Calculated properties

| formula | symmetry | method | result |
|---|---|---|---|
| Ta8Pt | Fmmm | r²SCAN | elastic tensor component C11 295 GPa; elastic tensor component C12 174 GPa; elastic tensor component C13 161 GPa; elastic tensor component C22 283 GPa; elastic tensor component C23 185 GPa; elastic tensor component C33 334 GPa |
| Sr2Ca3Mg | Cmmm | r²SCAN | elastic tensor component C44 14.2 GPa; elastic tensor component C55 16.3 GPa; elastic tensor component C66 8.2 GPa |
| Sr6Te3SeS2 | C2/m | r²SCAN+rVV10 | elastic tensor component C11 77.3 GPa; elastic tensor component C12 22.2 GPa; elastic tensor component C13 29.4 GPa; elastic tensor component C22 77.3 GPa; elastic tensor component C23 29.5 GPa; elastic tensor component C33 70.4 GPa |
| Cu2InGe | P2_1/m | r²SCAN | elastic tensor component C11 149 GPa; elastic tensor component C12 73.4 GPa; elastic tensor component C13 86.8 GPa; elastic tensor component C22 155 GPa; elastic tensor component C23 59.5 GPa; elastic tensor component C33 104 GPa |
| CaAu2Zn2In | P-3m1 | r²SCAN | elastic tensor component C11 150 GPa; elastic tensor component C12 79.2 GPa; elastic tensor component C13 46.1 GPa; elastic tensor component C33 64.8 GPa; elastic tensor component C44 26.9 GPa; elastic tensor component C14 5.4 GPa |
| LaPt2GaSi | P4/nmm | r²SCAN | elastic tensor component C11 209 GPa; elastic tensor component C12 88.1 GPa; elastic tensor component C13 121 GPa; elastic tensor component C33 201 GPa; elastic tensor component C44 62.3 GPa; elastic tensor component C66 14.6 GPa |
| Sc4TiTa3N8 | R-3m | r²SCAN | elastic tensor component C11 495 GPa; elastic tensor component C12 146 GPa; elastic tensor component C13 172 GPa; elastic tensor component C33 485 GPa; elastic tensor component C44 197 GPa; elastic tensor component C14 -43.1 GPa |
| Ba8AgBi5 | I-4 | r²SCAN+rVV10 | elastic tensor component C16 -0.3 GPa |
| Sr2MnPt2 | Immm | r²SCAN | elastic tensor component C44 26.4 GPa; elastic tensor component C55 27.9 GPa; elastic tensor component C66 41.5 GPa |
| BaIn3Al | I4mm | r²SCAN | elastic tensor component C11 66.4 GPa; elastic tensor component C12 33.3 GPa; elastic tensor component C13 27.9 GPa; elastic tensor component C33 86.7 GPa; elastic tensor component C44 28.4 GPa; elastic tensor component C66 25.7 GPa |
| La6Sb2AsTe3 | C2/m | r²SCAN+rVV10 | elastic tensor component C11 139 GPa; elastic tensor component C12 18.6 GPa; elastic tensor component C13 23.4 GPa; elastic tensor component C22 104 GPa; elastic tensor component C23 60.9 GPa; elastic tensor component C33 96.8 GPa |
| Y8CoAl3 | P6_3mc | r²SCAN | elastic tensor component C11 102 GPa; elastic tensor component C12 40.7 GPa; elastic tensor component C13 34.7 GPa; elastic tensor component C33 74.6 GPa; elastic tensor component C44 42.4 GPa |
| TiPdZn | P-3m1 | r²SCAN | elastic tensor component C11 242 GPa; elastic tensor component C12 125 GPa; elastic tensor component C13 87.6 GPa; elastic tensor component C33 250 GPa; elastic tensor component C44 22.1 GPa; elastic tensor component C14 2.1 GPa |
| double perovskite NaCa2IO6 | - | r²SCAN | elastic tensor component C46 -1.8 GPa |
| Sr2ZnGeSi2 | P6_3/mmc | r²SCAN | elastic tensor component C11 100 GPa; elastic tensor component C12 40.0 GPa; elastic tensor component C13 39.2 GPa; elastic tensor component C33 64.2 GPa; elastic tensor component C44 40.8 GPa |
| La2Au4ZnGa3 | P-4m2 | r²SCAN | elastic tensor component C11 150 GPa; elastic tensor component C12 59.2 GPa; elastic tensor component C13 89.1 GPa; elastic tensor component C33 137 GPa; elastic tensor component C44 37.0 GPa; elastic tensor component C66 17.7 GPa |